With DFT-HSE06, we obtain for BaNiS2 (P4/nmm, no. 129) a smallest principal electron effective mass of 0.90 m₀, a largest principal electron effective mass of 1.6 m₀, a conduction-band density-of-states effective mass of 2.4 m₀, an effective DOS Nc (T = 300 K) of 9.6e+19 per cm³, a valence-band hole effective mass of 0.48 m₀ and a smallest eigenvalue of the hole effective mass tensor of 0.32 m₀.